First-principles data

* Rb$_2$SnO$_3$ (space group Cmcm): r2SCAN+rVV10 total magnetic moment per formula unit 0.00 μB
* K$_2$MgFeF$_6$ (space group C2/m): HSE06 (remark: another spin order may be lower) total spin moment 4.0 μB/formula unit
* pabstite (BaSnSi3O9): r²SCAN total magnetic moment per formula unit 0.00 μB
* TiAsTe (space group Immm): r2SCAN+rVV10 magnetic moment per formula unit 0.00 μB
* SbFeO$_2$F$_2$ (space group C2/c): LAK magnetic moment 0.00 μB per formula unit
* Ba$_2$GeSiBN (space group Imm2): r2SCAN+rVV10 total magnetic moment per formula unit 0.00 μB
* La$_2$Rh$_3$Ga$_9$ (space group C2/c): r²SCAN total magnetic moment 0.00 μB per formula unit
* RhAuZn (space group P4/nmm): r²SCAN (remark: the magnetic order is undecided) net moment per formula unit 0.55 μB
* Al$_2$VO$_4$(PO$_4$) (space group C2): r2SCAN+U total spin moment 0.00 μB per formula unit
* Cu3Au-type Pt$_3$Zn: r²SCAN total magnetic moment per formula unit 0.00 μB
* tetragonal YOF (space group P4/nmm): r²SCAN net magnetic moment 0.00 μB/formula unit
* Rh$_3$Te$_8$ (space group R$\bar{3}$): r2SCAN+rVV10 total magnetic moment 0.00 μB/formula unit
* SrCu2F6 (space group C2/m): r²SCAN magnetic moment 0.00 μB per formula unit
* C$_{20}$H$_{14}$MnO$_{10}$ (space group P$\bar{1}$): r2SCAN+rVV10 total magnetization 5.00 μB per formula unit
* LiCuO (space group I4/mmm): r2SCAN+U net moment per formula unit 0.00 μB
* Ba$_3$PbHf$_2$O$_9$ (space group P$\bar{3}$m1): r2SCANh total magnetization 0.00 μB per formula unit
* NaV$_2$F$_6$ (space group P4$_2$nm): r2SCAN+U net magnetic moment per f.u. 5.00 μB
* Nb3MoSe8 (space group Pm): r2SCAN+rVV10 total magnetization 0.00 μB per formula unit
* Al2Au2Dy (space group P4/nmm): PBEsol+U (remark: other calculations of this phase find no net moment) total spin moment per formula unit 4.48 μB
* Ta$_2$Mn$_3$Os (space group R$\bar{3}$m): r²SCAN total spin moment 0.00 μB/formula unit
* InNbO$_3$ (space group Fd$\bar{3}$m): r²SCAN total magnetic moment per formula unit 0.00 μB
* HgThN (space group P4/nmm): r²SCAN total magnetic moment 0.00 μB/formula unit
* RaBaPbTeO6 (space group R3): HSE06 total spin moment 0.00 μB per formula unit
* Ni$_{12}$SiAs$_3$ (space group P4/mmm): r²SCAN (remark: the magnetic order is undecided) magnetic moment per formula unit 0.93 μB
* Ni$_4$GaGe$_3$ (space group R3): r²SCAN total magnetic moment per formula unit 0.00 μB
* Cu$_{16}$MgZn$_7$Ge$_8$S$_{32}$ (space group P$\bar{4}$2m): r2SCANh magnetic moment 0.00 μB per formula unit
* Ba$_2$Mn(PO$_4$)$_2$ (space group P2$_1$/c): r2SCAN+U magnetic moment 0.00 μB/formula unit
* VIrP (space group Pnma): r²SCAN magnetic moment per formula unit 0.00 μB
* In$_8$(BF$_6$)(AsF$_6$)$_7$ (space group R$\bar{3}$): r²SCAN (remark: the magnetic order is undecided) total spin moment per formula unit 2.00 μB
* Li$_4$Cu$_3$Mn$_5$O$_{16}$ (space group C2/m): r²SCAN (remark: the magnetic order is undecided) total magnetic moment 10.00 μB/formula unit
* BaAlGe (space group P-6m2): r2SCAN+rVV10 total magnetization 0.00 μB per formula unit
* Ruddlesden-Popper Ba$_2$SnO$_4$: HSE06+D3 total magnetization 0.00 μB per formula unit